Crystal, Symmetry, Theory, Result
orthorhombic TaO₂I, "Cmcm, #63", r2SCAN+D4, smallest principal effective mass of holes 0.43 m0; hole effective mass in the heaviest direction 2.91 m0; separation ΔE between the top valence band and the next lower band at the hole band edge 0.27 eV; avg. intralayer hole eff. mass 0.66 m0
tetragonal Cd₅Si₅Sb₂As₈, "I-4, #82", r2SCAN, smallest principal effective mass of holes 0.20 m0; hole effective mass in the heaviest direction 0.46 m0; density of states effective mass of holes mdh 0.35 m0; separation ΔE between the top valence band and the next lower band at the hole band edge 0.22 eV; smallest separation ΔE_min to the next band for near-edge hole states 0.15 eV; splitting between the spin-up and spin-down valence band maxima 0.00 eV
alpha-Ga2O3, R-3c, "a calculation of effective masses (r2SCAN on HSE06's structure, without spin-orbit coupling)", smallest principal effective mass of holes 1.90 m0; hole effective mass in the heaviest direction 1.95 m0; separation ΔE between the top valence band and the next lower band at the hole band edge 0.22 eV; closest approach in energy of the next band to the lowest conduction band in the vicinity of the CBM 3.86 eV; smallest separation ΔE_min to the next band for near-edge hole states 0.05 eV
SrCaSn2O6, Imm2, "a calculation of effective masses (r2SCAN on HSE06's structure, without spin-orbit coupling)", smallest principal effective mass of holes 1.64 m0; hole effective mass in the heaviest direction 4.70 m0; separation ΔE between the top valence band and the next lower band at the hole band edge 0.29 eV; closest approach in energy of the next band to the lowest conduction band in the vicinity of the CBM 3.46 eV; smallest separation ΔE_min to the next band for near-edge hole states 0.13 eV